First-principles data

mBEEF gives KLiPdCl6 (P312, trigonal) (-2.4% biaxial strain parallel to (11-20)) an E(ε) − E(0) of 3.461 meV per atom and an average in-plane normal stress (+ tensile, − compressive) of -0.718 GPa.
DFT-PBEsol predicts that BaAu2SiTe3Se (P1, triclinic) (uniaxial ε_[100] = +1.6%, ε⊥ = 0) has an E(ε) − E(0) of 0.886 meV per atom and a tension-positive uniaxial stress of 0.583 GPa.